Q: What does DFT (PBEsol) give for AuInSe2 (P3m1)?
A: The cell volume V is 110.1 Å³ and the number of formula units Z is 1.